At the an optimally tuned hybrid (PBE-based, with a spin-orbit correction) level, Y2Cl3 (C2/m) shows a calculated excess of the least direct gap over the band gap, by the optimally tuned hybrid of 0.14 eV.